Task: estimate the r2SCAN result for orthorhombic lanthanum indium oxide.
Answer: ρ 7.12 g/cc, decomposition energy ΔEd (compound minus competing phases) -31 meV per atom and cohesive energy per atom 5.77 eV per atom

Task: estimate the r2SCAN result for lithium silver lead bromide (LiAgPb₂Br₆) in R3, no. 146.
Answer: ρ 5.400 g/cc, mean nearest-neighbor separation 2.812 Å, unit-cell parameter a 7.398 Å, cell length c 19.63 Å and Br-site bond length averaged over the 4 nearest neighbours 2.945 Å